First-principles data

Compound  Space group  Case  experimental value  Method  Result
Pt₂BiSb  P6̄m2  -  -  DFT-r2SCAN  formation energy -0.34 eV atom⁻¹
LiFeS₂  I4̄2d  -  -  DFT-HSE06  calculated band gap 2.55 eV
ScZn₁₂  I4/mmm  -  -  r2SCAN+rVV10  magnetic moment per atom 0.00 μB/atom
2H-SiC  P63mc  started as wurtzite  SiC (3C, F-43m): smallest direct gap = 6.0 eV (298 K)  HSEsol  calculated direct band gap 5.007 eV